Crystal  Space group  Functional  Result
CoIr  P2/m  r2SCAN  conventional cell volume (12 atoms) 151.6 Å³
MgHg4S3Se2  F222  HSE06  conventional cell volume 1071 Å³; number of atoms in the cell 40